Computed values

Sc7CBr12 (space group R3, no. 146); r2SCAN+rVV10; shear modulus G 23.8 GPa; Young's modulus E 57.5 GPa; Poisson's ratio σ 0.21; density 4.35 g/cm^3; incompressibility K 32.7 GPa; Ranganathan–Ostoja-Starzewski anisotropy index 0.02
La2In3Sn3 (space group Pmmm); DFT (r2SCAN); shear modulus G 25.9 GPa; Young's modulus E 67.6 GPa; Poisson's ratio σ 0.30; density 7.42 g/cm^3; incompressibility K 57.1 GPa; Ranganathan–Ostoja-Starzewski anisotropy index 0.26